{"compound": "As2 Co1 Zr6", "space_group": "P6̄2m", "system": "(0001) slab, top layer Zr₃As₂, then Zr₃Co", "method": "r²SCAN", "work function [eV]": 3.49}